Task: estimate the r²SCAN result for Ca3MgPt8 (R3m).
Answer: N(EF) 0.61 per eV per atom

Task: estimate the r2SCAN+rVV10 result for hexagonal HfB2(11-20)/triclinic CaGe2O5(100) (remark: this method failed a lab check: work of separation).
Answer: work of interfacial separation 2.26 J m⁻²

Task: estimate the r²SCAN result for SrRh2SnAs (P4/nmm).
Answer: C_abs/V of a small sphere in water (400–700 nm) 27 μm²/μm³ and C_abs/V of a small sphere in water (700–1350 nm) 6.2 μm²/μm³

Task: estimate the HSE06 result for the point defect S_{O} in monazite-type bismuth phosphate (P2_1/c, No. 14) (4e Wyckoff site, (x, y, z) = (0.18, 0.51, 0.24)) (remark: further charges may be stable).
Answer: (4+/2+) level relative to the valence band maximum 1.47 eV, (4+/2+) level's depth below the conduction band minimum 3.85 eV, (2+/0) level relative to the valence band maximum 1.67 eV, (2+/0) level's depth below the conduction band minimum 3.66 eV, (0/4−) level relative to the valence band maximum 4.94 eV and (0/4−) level's depth below the conduction band minimum 0.39 eV